{"formula": "orthorhombic MgCuGa", "sg": "Amm2, no. 38", "xc": "DFT-r2SCAN", "work of adhesion to Mg(0001) by r2SCAN [J/m²]": 1.46}